Calculated properties

Task: estimate the r2SCAN+rVV10 result for LiO$_{4}$ScSi (Pnma).
Answer: mass density 3.23 g cm⁻³, ΔE vs. competing phases -16 meV/atom and cohesive energy (E$_{coh}$) 6.40 eV atom⁻¹

Q: What does r2SCAN+rVV10 give for a-Si-P-O (cation ratio Si:P = 87:13) (remark: a learned potential made the glass; the cells have voids)?
A: The ρ is 2.22 g cm⁻³.

Task: estimate the r2SCAN+rVV10 result for CdI (R$\bar{3}$m).
Answer: mass density 5.37 g cm⁻³, ΔE vs. competing phases 56 meV/atom and cohesive energy (E$_{coh}$) 1.87 eV atom⁻¹

Task: estimate the r2SCAN+rVV10 result for Cd$_{2}$S$_{3}$Zn (Imm2).
Answer: mass density 4.66 g cm⁻³, ΔE vs. competing phases 11 meV/atom and cohesive energy (E$_{coh}$) 3.09 eV atom⁻¹

Q: What does r²SCAN give for Zr2Pb2CGe3 (Pmm2)?
A: The mass density is 6.516 g cm⁻³, the average nearest-neighbor distance is 2.539 Å, the unit-cell parameter a is 3.390 Å, the unit-cell parameter b is 4.591 Å, the c lattice constant is 13.54 Å and the mean distance between the zirconium site and the 4 closest atoms is 2.565 Å.

Task: estimate the r²SCAN result for Ni3O4 (Cmmm).
Answer: mass density 5.84 g cm⁻³, ΔE vs. competing phases 10 meV/atom and cohesive energy (E$_{coh}$) 4.73 eV atom⁻¹

Task: estimate the a learned potential result for a-Te-Se-Ge-Sb (34.1 at.% Se, 16 at.% Ge and 13 at.% Sb, balance Te).
Answer: ρ 4.988 g cm⁻³, atomic density 29.602 atoms/nm³ and mean number of nearest neighbours per atom 2.557

Task: estimate the r²SCAN result for B$_{4}$Co$_{7}$Zn (Pmm2).
Answer: mass density 8.00 g cm⁻³, ΔE vs. competing phases 87 meV/atom, cohesive energy (E$_{coh}$) 5.06 eV atom⁻¹ and DOS at the Fermi level 0.46 per eV per atom

Q: What does r²SCAN give for CrNb5O6 (P4/mmm)?
A: The mass density is 6.98 g cm⁻³, the cohesive energy (E$_{coh}$) is 6.53 eV atom⁻¹ and the DOS at the Fermi level is 0.299 per eV per atom.

Task: estimate the r2SCAN+rVV10 result for a-Te-Se-As (38 at.% Se and 12 at.% As, balance Te) (remark: a learned potential made the glass).
Answer: ρ 5.178 g cm⁻³, Young's modulus E 16.8 GPa, mean number of nearest neighbours 2.24, mean bond distance 2.617 Å and formation energy 0.0717 eV atom⁻¹

Task: estimate the r²SCAN result for AgCuSb2S4 (P21/m).
Answer: mass density 5.02 g cm⁻³, ΔE vs. competing phases 17 meV/atom and cohesive energy (E$_{coh}$) 3.24 eV atom⁻¹

Q: What does r²SCAN give for Ba$_{2}$FeN$_{3}$Sr (P$\bar{3}$)?
A: The mass density is 5.09 g cm⁻³, the ΔE vs. competing phases is 9 meV/atom and the cohesive energy (E$_{coh}$) is 4.31 eV atom⁻¹.